| Formula | Symmetry | Functional | Result |
|---|---|---|---|
| Y3ZrIr4 | P4/mmm | r2SCAN | resistivity–mean free path product along the worst axis 27.0 ×10⁻¹⁶ Ω m² |
| Hf4InC2S | P-6m2 | r2SCAN | resistivity–mean free path product along the worst axis 75.4 ×10⁻¹⁶ Ω m² |
| Cu₂Ca₃Sb₃ | No. 63 | r2SCAN | resistivity–mean free path product along the worst axis 48.2 ×10⁻¹⁶ Ω m² |
| SnGaPd₂Ba | No. 129 | r2SCAN | resistivity–mean free path product along the worst axis 28.5 ×10⁻¹⁶ Ω m² |
| ZnMgSr | No. 189 | r2SCAN | resistivity–mean free path product along the worst axis 20.0 ×10⁻¹⁶ Ω m²; spin polarisation of the current 2 % |
| AlZn₄Ag₃Ca₂ | No. 115 | r2SCAN | resistivity–mean free path product along the worst axis 22.1 ×10⁻¹⁶ Ω m² |
| ordered Hf₀.₅Zr₁.₅Ni | No. 42 | r2SCAN | resistivity–mean free path product along the worst axis 19.8 ×10⁻¹⁶ Ω m² |